Computed values

cubic Mo-Zn compound MoZn3 [No. 221] | DFT (r2SCAN) | density of states at the Fermi level 0.21 per eV per atom
BaGe [Cmcm] | r2SCAN with spin–orbit coupling (remark: The undoped crystal's own electrons and holes change the coefficient by 10 μV/K or more up to 10²⁰ per cm³ at 300 K, up to 10²¹ at 600 K and up to 10²¹ at 900 K, and the second set's often at heavier doping and lower temperature too. Those values, of which some even have their sign reversed, hang on the overlap, and on giving electrons and holes the same relaxation time. r2SCAN can close a real gap. HSE06 gives these bands no gap) | Sc (undoped, 300 K) -4 μV K⁻¹ | Sc (undoped, 600 K) -5 μV K⁻¹ | Sc (undoped, 900 K) -8 μV K⁻¹
trigonal Pd-Zn compound Pd2Zn [No. 164] | DFT (r2SCAN) | Re(ε) at 633 nm -5.7 | imaginary part of the dielectric function at 633 nm 17
Ca5Rh12Ga7 [R-3m] | DFT (r2SCAN) | Re(ε) at 633 nm -8.7 | imaginary part of the dielectric function at 633 nm 17
NaGaO2 [R-3m] | DFT (r2SCAN) | αe 1.57 | polaronic binding energy of a conduction electron 120 meV | electron-polaron mass m_pol 0.44 m0 | αh 3.99 | hole polaron binding energy 314 meV | mean LO phonon frequency ωLO 75 meV
tetragonal lanthanum nickel carbide LaNiC (113) surface [No. 131], non-spin-polarized | DFT (r2SCAN) | vacuum work function 2.37 eV
substitutional As on the Si site at the TiSi(001)/Si(111) interface, sheet concentration of 1.95×10¹⁴ atoms/cm² | hybrid DFT (HSE06) (remark: the contact is strongly strained; an idealized interface; the same calculation in r2SCAN failed its lab check) | relative energy when substituting for Si in the bulk-like region of Si (main interface site = 0) 1.08 eV | site energy when replacing a host atom in the third silicon atomic layer, with the main interface site taken as zero 0.82 eV | ΔE vs. main interface site (Si site, TiSi atomic layer 1) 0.00 eV | E_rel (Si site, TiSi interior, main interface site = 0) 0.63 eV
MoTe2O7 [P21/c] | r2SCAN+rVV10 | rigidity modulus 26 GPa | Young modulus 64 GPa
rhombohedral Y-Co compound YCo3 (10-11) surface [No. 166], terminated by a half-occupied layer of Y, with Co beneath | DFT (r2SCAN) | vacuum work function 2.87 eV
MgH4S2I2 [Cmm2] | r2SCAN+rVV10 | number of 1s electrons per hydrogen atom in filled states 0.6 | occupied H 1s band centre relative to the VBM -5.71 eV | number of 3p electrons per sulfur atom in filled states 4.5 | number of 5p electrons per iodine atom in filled states 5.7 | occupied I 5p band centre relative to the VBM -1.16 eV
a-Ge0.6Sc0.4O1.8/GaN | r2SCAN with hybrid band edges (remark: a learned potential made the glass) | ΔEv (GaN relative to Ge0.6Sc0.4O1.8) 1.396 eV
cubic K2N6NiO12Sr [No. 202] | hybrid DFT (HSE06) | calculated Eg (direct) 3.84 eV
tetragonal Sc-Ru-Rh compound Sc3Ru2Rh [No. 123] | DFT (r2SCAN) | volume-specific absorption cross-section σ_abs/V of a small sphere in H₂O (400–700 nm) 16 μm²/μm³ | volume-specific absorption cross-section σ_abs/V of a small sphere in H₂O (700–1350 nm) 9.4 μm²/μm³
trigonal rubidium uranium neptunium oxide Rb3U2NpO9 [No. 164], Np-237 Moessbauer spectrometry | DFT (r2SCAN) | neptunium isomer shift referenced to NpAl2 -36 mm/s
Nd(IO3)3 [P21/c], interstitial H, in equilibrium with the phases into which the crystal would decompose | r2SCAN with HSE06 band edges (remark: further charges may be stable) | formation energy in the +1 charge state with the Fermi level at the valence band maximum -1.24 eV | formation energy in the 0 charge state with the Fermi level at the valence band maximum 2.10 eV | formation energy in the -1 charge state with the Fermi level at the valence band maximum 5.35 eV
tetragonal Co-Pt compound CoPt5 [No. 123] | DFT (r2SCAN) | modulus of the Co atomic spin moment with SO coupling 2.24 μB | total spin moment (SOC included) 3.50 μB per formula unit